First-principles data

Crystal	Space group	Case	Functional	Remark	Result	measured
hafnium digermanide (HfGe2)	#63	-	r²SCAN	-	S_vib at 50 K 9.3 J/(mol K); S_vib at 100 K 34.2 J/(mol K); S_vib at 200 K 75.9 J/(mol K); S_vib at 298 K 103.5 J/(mol K); S_vib at 600 K 154.5 J/(mol K); S_vib at 1000 K 192.3 J/(mol K)	-
Y₂RhAs₂	#194	-	r²SCAN	-	formation energy relative to the convex hull 92 meV/atom; cohesive energy 5.28 eV/atom; D(EF) 0.56 per eV per atom; bare Sommerfeld coefficient 6.65 mJ/(mol K²); theoretical density 6.51 g/cm3	-
Fe₃Rh₂Ir₃	#47	-	r²SCAN	-	formation energy relative to the convex hull 64 meV/atom; cohesive energy 5.89 eV/atom; D(EF) 0.90 per eV per atom; bare Sommerfeld coefficient 17.04 mJ/(mol K²); theoretical density 14.71 g/cm3; energy of formation including the spin-orbit interaction -0.116 eV/atom	-
Mo₂IrZn	#123	-	PBEsol+DMFT	-	electronic specific heat coefficient Cel/T 9.100 mJ/(mol K²)	-
SrCuGa	#189	-	r²SCAN	-	formation energy relative to the convex hull 147 meV/atom; cohesive energy 3.05 eV/atom; D(EF) 0.50 per eV per atom; bare Sommerfeld coefficient 3.54 mJ/(mol K²); theoretical density 5.57 g/cm3	-
Sr2RuNbO6	P4/mmm	-	r²SCAN	-	formation energy relative to the convex hull 44 meV/atom; cohesive energy 5.99 eV/atom; D(EF) 0.17 per eV per atom; bare Sommerfeld coefficient 4.0 mJ/(mol K²); theoretical density 6.08 g/cm3	-
TiRuC	#189	-	r²SCAN	-	formation energy relative to the convex hull 328 meV/atom; cohesive energy 6.52 eV/atom; D(EF) 0.60 per eV per atom; bare Sommerfeld coefficient 4.23 mJ/(mol K²); theoretical density 8.11 g/cm3	-
La2Zn5Al	Cmcm	-	r²SCAN	-	formation energy relative to the convex hull 23 meV/atom; cohesive energy 2.75 eV/atom; D(EF) 0.54 per eV per atom; bare Sommerfeld coefficient 10.16 mJ/(mol K²); theoretical density 6.25 g/cm3	-
Pt₁₂Cu₃Al	#123	-	r²SCAN	-	formation energy relative to the convex hull 12 meV/atom; cohesive energy 5.49 eV/atom; D(EF) 0.80 per eV per atom; bare Sommerfeld coefficient 30.2 mJ/(mol K²); theoretical density 18.31 g/cm3; energy of formation including the spin-orbit interaction -0.260 eV/atom	-
La₄RhAg₃	#25	-	PBEsol+DMFT	-	electronic specific heat coefficient Cel/T 15.192 mJ/(mol K²)	-
TiP₂S₆	#43	-	r²SCAN	-	S_vib at 50 K 28.8 J/(mol K); S_vib at 100 K 77.4 J/(mol K); S_vib at 200 K 167.4 J/(mol K); S_vib at 298 K 236.7 J/(mol K); S_vib at 600 K 378.9 J/(mol K); S_vib at 1000 K 489.6 J/(mol K)	-
Ta₄Nb₄Ru	#139	-	r²SCAN	-	formation energy relative to the convex hull 0.0 meV/atom; cohesive energy 7.26 eV/atom; D(EF) 1.00 per eV per atom; bare Sommerfeld coefficient 21.24 mJ/(mol K²); theoretical density 12.7 g/cm3; energy of formation including the spin-orbit interaction -0.170 eV/atom	-
Rb₂Mn₃S₄	#72	-	r2SCAN+rVV10	-	molar heat capacity at constant volume at 50 K 73.8 J/(mol K); molar heat capacity at constant volume at 100 K 136.8 J/(mol K); molar heat capacity at constant volume at 200 K 191.7 J/(mol K); molar heat capacity at constant volume at 298 K 207.9 J/(mol K); molar heat capacity at constant volume at 600 K 220.5 J/(mol K); molar heat capacity at constant volume at 1000 K 223.2 J/(mol K)	-
TaRhCoZn	#119	under 20 GPa	PBEsol+DMFT	-	electronic specific heat coefficient Cel/T 3.464 mJ/(mol K²)	-
Ba₇Sc(BO₃)₆	#148	-	r²SCAN	-	molar heat capacity at constant volume at 50 K 154 J/(mol K); molar heat capacity at constant volume at 100 K 317 J/(mol K); molar heat capacity at constant volume at 200 K 477 J/(mol K); molar heat capacity at constant volume at 298 K 566 J/(mol K); molar heat capacity at constant volume at 600 K 704 J/(mol K); molar heat capacity at constant volume at 1000 K 758 J/(mol K)	-
Hf₄MnCu	#123	under uniaxial strain of +0.5% in the [100] direction	PBEsol+DMFT	-	electronic specific heat coefficient Cel/T 32.916 mJ/(mol K²)	-
BaSrO2	R-3m	-	r²SCAN	-	S_vib at 50 K 12.8 J/(mol K); S_vib at 100 K 41.6 J/(mol K); S_vib at 200 K 91.6 J/(mol K); S_vib at 298 K 126.8 J/(mol K); S_vib at 600 K 193.6 J/(mol K); S_vib at 1000 K 244.0 J/(mol K)	-
SrTiSb	#139	-	PBEsol+DMFT	-	electronic specific heat coefficient Cel/T 13.656 mJ/(mol K²)	-
solid Pd₂Al	-	-	r²SCAN	-	relative volume of formation -5.98 %; formation enthalpy -242.58 kJ/mol; formation energy relative to competing phases -15.63 kJ/mol; elastic modulus 155.900 GPa; bulk modulus B 174.0 GPa; shear modulus (μ) 57.7 GPa	-
BeFeSiO₄	#148	-	r2SCAN+U, quasi-harmonic to first order, at constant pressure, with the electrons' part, if any	-	heat capacity at constant pressure at room temperature (r2SCAN+U) 111.3 J/(mol K)	-
beta-molybdenum monoboride (MoB)	-	ε_biax = -1.6% in the (001) plane	PBEsol+DMFT	-	electronic specific heat coefficient Cel/T 2.220 mJ/(mol K²)	unstrained MoB (phase not stated): Sommerfeld coefficient = 2.32 mJ/(mol K²)
Zr₂WTiSi₄	#6	-	PBEsol+DMFT	-	electronic specific heat coefficient Cel/T 10.440 mJ/(mol K²)	-
V₂Cr₄Al₃C₃	#15	-	r²SCAN	-	formation energy relative to the convex hull 51 meV/atom; cohesive energy 5.02 eV/atom; D(EF) 0.60 per eV per atom; bare Sommerfeld coefficient 16.9 mJ/(mol K²); theoretical density 5.15 g/cm3	-
MnPdAs	Pnma	-	r²SCAN	-	formation energy relative to the convex hull 30 meV/atom; cohesive energy 3.83 eV/atom; D(EF) 0.25 per eV per atom; bare Sommerfeld coefficient 1.80 mJ/(mol K²); theoretical density 8.16 g/cm3	-
Na₅GdMo₄O₁₆	#88	-	r²SCAN	-	S_vib at 50 K 47 J/(mol K); S_vib at 100 K 169 J/(mol K); S_vib at 200 K 406 J/(mol K); S_vib at 298 K 590 J/(mol K); S_vib at 600 K 978 J/(mol K); S_vib at 1000 K 1290 J/(mol K)	-
amorphous Fe64B23Mo13	-	-	r²SCAN	a learned potential made the glass	lattice vibrational entropy at room temperature 3.02 k_B per atom; phonon zero-point energy 49.2 meV/atom	-
MoIr3Al2	P4/mmm	-	PBEsol+DMFT	-	electronic specific heat coefficient Cel/T 3.210 mJ/(mol K²)	-
BaSr₃Te₄	#221	-	r2SCAN+rVV10	-	molar heat capacity at constant volume at 50 K 115.2 J/(mol K); molar heat capacity at constant volume at 100 K 171.2 J/(mol K); molar heat capacity at constant volume at 200 K 192.0 J/(mol K); molar heat capacity at constant volume at 298 K 196.0 J/(mol K); molar heat capacity at constant volume at 600 K 198.4 J/(mol K); molar heat capacity at constant volume at 1000 K 199.2 J/(mol K)	-
W₄Ru₃Co	#69	-	PBEsol+DMFT	-	electronic specific heat coefficient Cel/T 20.464 mJ/(mol K²)	-
Ti₄GaAlO₂	#187	-	r²SCAN	-	formation energy relative to the convex hull 86 meV/atom; cohesive energy 5.45 eV/atom; D(EF) 0.63 per eV per atom; bare Sommerfeld coefficient 11.84 mJ/(mol K²); theoretical density 5.21 g/cm3	-
InAlSn2	P4/mmm	-	r²SCAN	-	formation energy relative to the convex hull 199 meV/atom; cohesive energy 2.93 eV/atom; D(EF) 0.43 per eV per atom; bare Sommerfeld coefficient 4.08 mJ/(mol K²); theoretical density 6.41 g/cm3; energy of formation including the spin-orbit interaction 0.203 eV/atom	-
Sc₂Os₅B₄	#55	-	r²SCAN	-	formation energy relative to the convex hull 11 meV/atom; cohesive energy 7.20 eV/atom; D(EF) 0.15 per eV per atom; bare Sommerfeld coefficient 4.0 mJ/(mol K²); theoretical density 13.9 g/cm3; energy of formation including the spin-orbit interaction -0.499 eV/atom	-